pyrochlore Y2Ge2O7 (Fd-3m) | r2SCAN meta-GGA | Y RMS displacement per axis at 0 K 0.036 Å | Ge RMS displacement per axis at 0 K 0.032 Å | O RMS displacement per axis at 0 K 0.051 Å
RhTeS2 (C2/m), (001) plane strained biaxially by +2.4%, remaining dimensions unchanged | PET-OMat-S (machine-learned potential) (remark: without LO-TO splitting) | top zone-centre optical mode 316 cm^-1
TlBC4N4 (I4_1/a), (112) surface | r2SCAN meta-GGA | E_surf 0.13 J/m²
Zr2SeS2 (C2/m) | r2SCAN meta-GGA | absorption cross section per unit volume of a small sphere in water from 400 to 700 nm 23 μm²/μm³ | absorption cross section per unit volume of a small sphere in water from 700 to 1350 nm 10 μm²/μm³